DFT results

C4H6ClLiN2 (Pca21); r2SCAN+rVV10; K/G 2.17; longitudinal acoustic velocity 3.38 km s⁻¹; transverse speed of sound 1.80 km s⁻¹; average sound velocity 2.01 km s⁻¹; T_Debye 261 K; lower limit of lattice thermal conductivity 0.74 W m-1 K-1
KLi2SiF8 (#2); HSE; calculated minimum direct energy gap 4.41 eV
Ti6CuGa (#123); r²SCAN; second-order elastic constant C11 167 GPa; second-order elastic constant C12 85.1 GPa; second-order elastic constant C13 90.2 GPa; second-order elastic constant C33 168 GPa; second-order elastic constant C44 65.2 GPa; second-order elastic constant C66 73.1 GPa
CsIOF4 (Pnma); r²SCAN; principal EFG component Vzz at the Cs site 2.26 ×10²¹ V/m²; EFG asymmetry parameter η at the Cs site 0.40; magnitude of e²qQ/h at the Cs site 0.188 MHz; highest Cs NQR frequency 0.040 MHz; principal EFG component Vzz at the I site -86.7 ×10²¹ V/m²; EFG asymmetry parameter η at the I site 0.01
AgCrSnSe3 (Cmcm); r²SCAN; Sn 5p electron count per atom (filled states) 2.0; Se 4p electron count per atom (filled states) 4.6; selenium 4p band centre (filled states only, valence band top at zero) -2.88 eV
ScPS4 (#2); MN15; calculated energy gap 4.5 eV
Ca2Ta2O7 (#12), O vacancy defect, site 4i at 0.43 0 0.71; DD-RSH-CAM; transition level ε(-/2-) measured from the VBM 7.80 eV; transition level ε(-/2-) measured down from the CBM 0.58 eV
Fm-3m LiI(110) on P3121 GeO2(10-11); r2SCAN+rVV10 with HSE06 band edges; valence band offset Ev(film) − Ev(substrate) 3.38 eV; conduction band offset Ec(film) − Ec(substrate) 2.91 eV
MnPt9Ge2 (P4/mmm); r²SCAN; formation enthalpy -0.3 eV/atom
Mg3ZnTe4 (#215); G0W0@r2SCAN (with r2SCAN's spin-orbit coupling added); calculated lowest direct G₀W₀ quasiparticle gap including SOC 3.22 eV; calculated difference between the direct and fundamental band gaps (G0W0+SOC) 0.00 eV
TaIrSe4 (#8); r2SCAN+rVV10 and r2SCAN; ⟨ħω_LO⟩ 19 meV
RbYbF3 (#221); r²SCAN; formation enthalpy -3.6 eV/atom
Ba5CrN5 (C2/m); r2SCAN+rVV10; magnetization M 0.0 μB/atom
CaCr2(PO4)2 (P-1); r2SCAN+U; Cr 3d electron count per atom (filled states) 4.4; chromium 3d band centre (filled states only, valence band top at zero) -1.90 eV; P 3p electron count per atom (filled states) 1.0; phosphorus 3p band centre (filled states only, valence band top at zero) -7.59 eV; O 2p electron count per atom (filled states) 5.1; oxygen 2p band centre (filled states only, valence band top at zero) -5.41 eV
C3Si2 (#44); HSE; D(E) averaged from about 0.2 eV below to about 0.2 eV above EF 0.106 states/eV per atom
SrSnN2 (#122); r²SCAN; principal EFG component Vzz at the Sr site 10.6 ×10²¹ V/m²; EFG asymmetry parameter η at the Sr site 0.00; magnitude of e²qQ/h at the Sr site 78.1 MHz; highest Sr NQR frequency 13.0 MHz; principal EFG component Vzz at the Sn site 8.43 ×10²¹ V/m²; EFG asymmetry parameter η at the Sn site 0.00
AgCdGaTe3 (#20); r2SCAN+rVV10; bulk modulus K 46 GPa
Cd2SbAs (#29); perturbation theory (r2SCAN); high-frequency dielectric constant ε∞ used in the AMSET calculation 19.7
Li6Zn2In4Ga8Se12S5 (P-3m1); r2SCAN+rVV10; mean atomic volume 23 Å³ per atom
SrLaCrSnO6 (Pc); r2SCAN+U; magnetization 0.28 T
Mn5Ni (#123); GGA-PBEsol (remark: doubtful); mean atomic volume 10 Å³ per atom
CuInW2O8 (#15), at 300 K; r²SCAN; lattice thermal conductivity (kL) 3.3 W m-1 K-1; isotope-pure lattice thermal conductivity (LTC) 3.3 W m-1 K-1; lattice thermal conductivity of a polycrystal with 100 nm grains 2.6 W m-1 K-1; phonon thermal diffusivity 1.2 mm²/s; volumetric specific heat at constant volume 2.71 MJ/(m³ K); heat-capacity-weighted mean anharmonic linewidth relative to frequency (%) 2.4
YIrH5 (#71); r²SCAN; mean atomic volume 9 Å³ per atom
La3GeI3 (#214); r2SCAN+rVV10; bulk modulus K 35 GPa